{"formula": "Sn2CoN2", "sg": "I4/mmm", "xc": "DFT (PBEsol)", "unit cell volume (Z = 2) [Å³]": 138.5, "volume per atom [Å³]": 13.85}
{"formula": "Ca2Zr3Ge4", "sg": "P41212", "xc": "r2SCAN meta-GGA", "conventional cell volume (36 atoms) [Å³]": 774.4, "volume per atom [Å³]": 21.51}
{"formula": "Cs2MoOF5", "sg": "I4mm", "xc": "DFT (PBEsol)", "unit cell volume [Å³]": 375.0, "number of atoms in the cell": 18, "volume per atom [Å³]": 20.83}
{"formula": "CoRh2Pd12", "sg": "C2/m", "xc": "DFT (PBEsol)", "remark": "doubtful: it relaxed to a cell whose proportions differ from the given one's by over 8%", "unit-cell volume (Z = 2) [Å³]": 426.2}
{"formula": "pseudobrookite MgTi2O5", "xc": "DFT (PBEsol)", "unit cell volume [Å³]": 362.0, "number of atoms in the cell": 32, "volume per atom [Å³]": 11.31}
{"formula": "NbNi2Cu", "sg": "I4/mmm", "xc": "r2SCAN-L", "conventional cell volume [Å³]": 100.9, "number of atoms in the cell": 8}
{"formula": "Sr2ScSbO6", "sg": "P21/c", "xc": "HSE06 hybrid DFT", "unit-cell volume (20 atoms) [Å³]": 259.4, "volume per atom [Å³]": 12.97}
{"formula": "Li2Ga2SiGe", "sg": "P-4m2", "xc": "PET-OMat-S (machine-learned potential)", "cell volume [Å³]": 104.6, "number of atoms in the cell": 6, "volume per atom [Å³]": 17.43}
{"formula": "ScRuN", "sg": "P4/mmm", "xc": "r2SCAN meta-GGA", "volume of the unit cell (75 atoms) [Å³]": 924.8}
{"formula": "Sr3CuMnO6", "sg": "C2/c", "xc": "r2SCAN+U", "cell volume V (Z = 4) [Å³]": 580.8}
{"formula": "Rb2SrCr2O8", "sg": "R-3m", "xc": "DFT (PBEsol)", "unit cell volume (hexagonal axes, Z = 3) [Å³]": 612.1, "volume per atom [Å³]": 15.69}
{"formula": "Ti2WMoCo8", "sg": "P3m1", "xc": "EAM (force field)", "volume of the conventional unit cell [Å³]": 155.7, "number of atoms in the cell": 12, "volume per atom [Å³]": 12.98}
{"formula": "Nb2SSe3", "sg": "P3m1", "xc": "PBE+D3(BJ)", "unit cell volume [Å³]": 123.7, "number of atoms in the cell": 6}
{"formula": "LuIn2AlO6", "sg": "R3", "xc": "DFT (PBEsol)", "unit cell volume (hexagonal axes, 30 atoms) [Å³]": 350.1}
{"formula": "Li2AgBiI6", "sg": "R3", "xc": "r2SCAN+rVV10", "unit cell volume (hexagonal axes, Z = 3) [Å³]": 1008, "volume per atom [Å³]": 33.59}
{"formula": "NiCu2Zn", "sg": "P4/mmm", "xc": "PET-OMAD-S (machine-learned potential)", "cell volume V (4 atoms) [Å³]": 45.61, "volume per atom [Å³]": 11.40}